With r²SCAN, we obtain for YHfNO2 (I212121) a hole mass (harmonic mean over directions) of 1.027 m_e.
With GGA-PBEsol, we obtain for Li2SnS2Se (Cmc21) a hole mass (harmonic mean over directions) of 0.682 m_e.
Calculations on a 2D sheet of MgCd2Cl6 (C2/m) (3 layers) with r2SCAN+D3(BJ) yield a hole mass (harmonic mean over directions) of 2.862 m_e.
With GGA-PBEsol, we obtain for Ba2ZnF6 (I4/mmm) (-3% biaxial strain in the (110) plane) (remark: doubtful) a hole mass (harmonic mean over directions) of 3.660 m_e.
Calculations on HP1-SiS2 with BLYP+D3 yield a hole mass (harmonic mean over directions) of 1.673 m_e.
With r²SCAN, we obtain for ZnTiN2 (I-42d) a hole mass (harmonic mean over directions) of 0.966 m_e.
Calculations on TlNbO4 (P2/c) with WC (remark: doubtful) yield a hole mass (harmonic mean over directions) of 1.340 m_e.
With r2SCAN+rVV10, we obtain for Sr2MnBr6 (R-3) (remark: doubtful) a hole mass (harmonic mean over directions) of 2.363 m_e.
With GGA-PBEsol, we obtain for Zn2CdTeO6 (R3) (remark: doubtful) a hole mass (harmonic mean over directions) of 1.865 m_e.
Calculations on MgCrGaO4 (Imma) with GGA-PBEsol (remark: not the ground state) yield a hole mass (harmonic mean over directions) of 2.361 m_e, a largest spin moment on one atom of 2.783 μB and a median energy of the optical transitions of 6.933 eV.
With r2SCAN+SOC, we obtain for TaAlSeCl4 (C2) a hole mass (harmonic mean over directions) of 0.489 m_e.
With LDA, we obtain for C2HgN2Se2 (C2/m) (at 2 GPa) a hole mass (harmonic mean over directions) of 0.595 m_e.
With HSE06, we obtain for Mg2SnZnO4 (P2/m) (remark: doubtful) a hole mass (harmonic mean over directions) of 1.122 m_e.
Calculations on ZnB2O4 (C2/c) with SCAN yield a hole mass (harmonic mean over directions) of 1.804 m_e.
Calculations on As2TeSeCl2 (P-1) with rVV10 yield a hole mass (harmonic mean over directions) of 0.617 m_e, a shear modulus (Hill average) of 10.02 GPa, a Young's modulus (Hill average) of 26.83 GPa, a highest zone-centre vibration of the computed cell of 240.2 cm⁻¹ and a Poisson's ratio (Hill average) of 0.338.
With SOGGA, we obtain for CuBSTe (I212121) a hole mass (harmonic mean over directions) of 0.278 m_e.
With r²SCAN, we obtain for NaLi2YAs2 (P-3m1) a hole mass (harmonic mean over directions) of 0.276 m_e.
With HLE17, we obtain for AlB5N5As (P-6m2) a hole mass (harmonic mean over directions) of 0.107 m_e and a median energy of the optical transitions of 3.524 eV.
Calculations on Ba4Ta2O9 (P63/m) (at 4 GPa) with LDA (remark: doubtful) yield a hole mass (harmonic mean over directions) of 2.540 m_e.
With AM05, we obtain for CdHg2SeTe2 (C2) a hole mass (harmonic mean over directions) of 1.812 m_e.
Calculations on NaScIn2Cl6 (R3) with r2SCAN+SOC (remark: doubtful) yield a hole mass (harmonic mean over directions) of 1.516 m_e.
Calculations on SnSi5C6 (R3) with LDA yield a hole mass (harmonic mean over directions) of 0.695 m_e.
Calculations on Ca3CdNb2O9 (P-3m1) with r²SCAN (remark: doubtful) yield a hole mass (harmonic mean over directions) of 1.292 m_e.
Calculations on NOIF4 (I4cm) (at 1 GPa) with r2SCAN+D3(BJ) (remark: doubtful) yield a hole mass (harmonic mean over directions) of 7.891 m_e.